akimotoite (magnesium metasilicate) in R3̄
functional: r²SCAN
modulus of elasticity in shear: 134 GPa
Young's modulus (Y): 333 GPa
experimental value: shear modulus = 132 GPa (ilmenite, 298 K, Voigt-Reuss-Hill average); MgSiO3 (phase not stated): Young's modulus = 90 GPa (ceramic)

HfZr₂O in Pnna
functional: r²SCAN
modulus of elasticity in shear: 77.8 GPa
Young's modulus (Y): 198 GPa
negative ratio of transverse to axial strain: 0.27
theoretical density: 8.79 g/cm3
bulk modulus of elasticity: 146 GPa
universal anisotropic index: 0.34

LaIn₂Ge in P4/mmm
functional: r²SCAN
modulus of elasticity in shear: 32.4 GPa
Young's modulus (Y): 82.4 GPa
negative ratio of transverse to axial strain: 0.27
theoretical density: 7.23 g/cm3
bulk modulus of elasticity: 60.1 GPa
universal anisotropic index: 0.08

potassium gadolinium double tungstate in C2/c
functional: r²SCAN
modulus of elasticity in shear: 44.6 GPa
Young's modulus (Y): 116 GPa
negative ratio of transverse to axial strain: 0.31
theoretical density: 7.14 g/cm3
bulk modulus of elasticity: 97.9 GPa
universal anisotropic index: 0.60
experimental value: density = 7.27 g/cm³ (single crystal)

Ni8ZnSi2 in Immm
functional: r²SCAN
modulus of elasticity in shear: 79.5 GPa
Young's modulus (Y): 211 GPa
negative ratio of transverse to axial strain: 0.33
theoretical density: 8.13 g/cm3
bulk modulus of elasticity: 203 GPa
universal anisotropic index: 0.94

Mo₂FeBe₂ in P4/mbm
functional: r²SCAN
modulus of elasticity in shear: 151 GPa
Young's modulus (Y): 365 GPa

Ba₂PH in P2₁/c
functional: r2SCAN+rVV10
modulus of elasticity in shear: 18.4 GPa
Young's modulus (Y): 46.4 GPa
negative ratio of transverse to axial strain: 0.26
theoretical density: 4.36 g/cm3
bulk modulus of elasticity: 31.4 GPa
universal anisotropic index: 0.50

SrMg₂Au₄Zn in R3̄m
functional: r²SCAN
modulus of elasticity in shear: 22.4 GPa
Young's modulus (Y): 60.5 GPa
negative ratio of transverse to axial strain: 0.35
theoretical density: 9.98 g/cm3
bulk modulus of elasticity: 65.7 GPa
universal anisotropic index: 1.4